Calculated properties

Q: What does PET-OMat-S (machine-learned potential) give for Ru2CuAl (Fm-3m)?
A: The incompressibility is 200 GPa.

Task: estimate the DFT-r2SCAN result for Ba8In (I4/mmm).
Answer: incompressibility 9 GPa

Task: estimate the DFT-r2SCAN result for CrTi3S6 (R-3).
Answer: incompressibility 65 GPa

Q: What does DFT-r2SCAN give for Ca3Pd3Cu (Cmcm)?
A: The incompressibility is 65 GPa.

Task: estimate the MACE-MPA-0 (machine-learned potential) result for MnCu4S5 (I-4).
Answer: incompressibility 71 GPa

Q: What does DFT-r2SCAN give for rock-salt CaS (Fm-3m)?
A: The incompressibility is 61 GPa.
Experiment gives it a bulk modulus of 64 GPa.

Q: What does DFT-r2SCAN give for V3Sb2S6 (P63/mcm)?
A: The incompressibility is 54 GPa.

Task: estimate the MACE-MPA-0 (machine-learned potential) result for Lu2NiGa (P4/mmm).
Answer: incompressibility 85 GPa

Task: estimate the DFT-r2SCAN result for VTe4O12 (P1).
Answer: incompressibility 58 GPa

Q: What does MACE-MPA-0 (machine-learned potential) give for CrFePd6 (P4/mmm)?
A: The incompressibility is 163 GPa.

Q: What does DFT-r2SCAN give for CuTiPS5 (P-1)?
A: The incompressibility is 16 GPa.

Q: What does DFT-r2SCAN give for CoPt2Cu (R-3m)?
A: The incompressibility is 220 GPa.

Q: What does DFT-r2SCAN give for Fe8Pt (I4/mmm)?
A: The incompressibility is 191 GPa.

Task: estimate the r2SCAN+rVV10 result for LiIn3GaP3TeS (P2).
Answer: incompressibility 55 GPa

Q: What does PET-OMat-S (machine-learned potential) give for Hf6Si2BC (C2/m)?
A: The incompressibility is 155 GPa.

Task: estimate the DFT-r2SCAN result for Ba7Ca2 (P-31m).
Answer: incompressibility 9 GPa